DFT results

## S2Sc3Te2 (C2/m, #12)
DFT-r2SCAN results
energy above the hull (EAH): 51 meV atom⁻¹
atomization energy per atom: 5.01 eV/atom
electronic density of states at the Fermi level N(EF): 0.30 per eV per atom
bare electronic specific heat coefficient γ: 4.90 mJ/(mol K²)
density ρ: 4.52 g/cm3
formation energy with SOC: -1.790 eV/atom

## Ca5Ga5Sn (P-6m2)
DFT-r2SCAN results
energy above the hull (EAH): 56 meV atom⁻¹
atomization energy per atom: 3.11 eV/atom
electronic density of states at the Fermi level N(EF): 0.35 per eV per atom
bare electronic specific heat coefficient γ: 9.1 mJ/(mol K²)
density ρ: 4.19 g/cm3
formation energy with SOC: -0.581 eV/atom

## Ni3RhSe4 (P-43m, #215)
DFT-r2SCAN results
energy above the hull (EAH): 103 meV atom⁻¹
atomization energy per atom: 3.97 eV/atom
electronic density of states at the Fermi level N(EF): 0.75 per eV per atom
bare electronic specific heat coefficient γ: 14.08 mJ/(mol K²)
density ρ: 6.81 g/cm3

## AgCo6Ni (P4/mmm, #123)
PBEsol+DMFT results
γ: 262.72 mJ/(mol K²)

## Sr3NiIrO6 (R-3c)
r2SCAN+U results
phonon entropy at 50 K: 19 J/(mol K)
phonon entropy at 100 K: 74 J/(mol K)
phonon entropy at 200 K: 183 J/(mol K)
phonon entropy at 298 K: 268 J/(mol K)
phonon entropy at 600 K: 441 J/(mol K)
phonon entropy at 1000 K: 578 J/(mol K)

## MnPd2V (P4/mmm, #123)
DFT-r2SCAN results
energy above the hull (EAH): 7 meV atom⁻¹
atomization energy per atom: 4.42 eV/atom
electronic density of states at the Fermi level N(EF): 0.69 per eV per atom
bare electronic specific heat coefficient γ: 6.48 mJ/(mol K²)
density ρ: 9.12 g/cm3

## GeMo2N (P63/mmc, #194)
PBEsol+DMFT results
γ: 14.276 mJ/(mol K²)

## LiO6RhSr3 (R-3c, #167)
DFT-r2SCAN results
energy above the hull (EAH): 0.0 meV atom⁻¹
atomization energy per atom: 4.98 eV/atom
electronic density of states at the Fermi level N(EF): 0.20 per eV per atom
bare electronic specific heat coefficient γ: 5.3 mJ/(mol K²)
density ρ: 5.27 g/cm3

## β-NTa2
a learned potential, harmonic, on a structure that the potential relaxed and DFT didn't results
edge ratio ν_high/ν_low of the lowest-lying vibrational band gap predicted by an ML potential (1 for a gapless spectrum): 2.26
vibrational zero-point energy calculated with a machine learning force field: 55.9 meV atom⁻¹
MLIP vibrational entropy S_vib at 298 K: 74.7 J/(mol K)
expt.: NTa2 (hexagonal): standard entropy 74.5 J/(mol K) (298 K)

## Ca3Cr3N5 (P-1, #2)
DFT-r2SCAN results
CV at 50 K: 30 J/(mol K)
CV at 100 K: 91 J/(mol K)
CV at 200 K: 177 J/(mol K)
CV at 298 K: 219 J/(mol K)
CV at 600 K: 257 J/(mol K)
CV at 1000 K: 268 J/(mol K)

## La3Zn2Ga (Cmmm)
DFT-r2SCAN results
energy above the hull (EAH): 28 meV atom⁻¹
atomization energy per atom: 3.35 eV/atom
electronic density of states at the Fermi level N(EF): 1.14 per eV per atom
bare electronic specific heat coefficient γ: 16.08 mJ/(mol K²)
density ρ: 6.41 g/cm3

## BaCu2O2 (I41/amd, #141)
DFT-r2SCAN results
phonon entropy at 50 K: 23.5 J/(mol K)
phonon entropy at 100 K: 62.5 J/(mol K)
phonon entropy at 200 K: 119.5 J/(mol K)
phonon entropy at 298 K: 160.0 J/(mol K)
phonon entropy at 600 K: 239.5 J/(mol K)
phonon entropy at 1000 K: 301.5 J/(mol K)

## Hf4TiN5 (I4/m), (110) surface, 5.0 Å film
PBEsol+DMFT results
γ: 12.94 mJ/(mol K²)

## Gd3OZn (Pm-3m, #221)
DFT-r2SCAN results
energy above the hull (EAH): 79 meV atom⁻¹
atomization energy per atom: 4.58 eV/atom
electronic density of states at the Fermi level N(EF): 0.52 per eV per atom
bare electronic specific heat coefficient γ: 6.15 mJ/(mol K²)
density ρ: 8.43 g/cm3

## AcIn2Mg4 (R-3m, #166)
DFT-r2SCAN results
energy above the hull (EAH): 18 meV atom⁻¹
atomization energy per atom: 2.48 eV/atom
electronic density of states at the Fermi level N(EF): 0.34 per eV per atom
bare electronic specific heat coefficient γ: 5.67 mJ/(mol K²)
density ρ: 4.98 g/cm3
formation energy with SOC: -0.317 eV/atom

## BCoLa (P4/nmm, #129)
r2SCAN+rVV10 results
energy above the hull (EAH): 0.0 meV atom⁻¹
atomization energy per atom: 5.54 eV/atom
electronic density of states at the Fermi level N(EF): 0.51 per eV per atom
bare electronic specific heat coefficient γ: 3.57 mJ/(mol K²)
density ρ: 6.51 g/cm3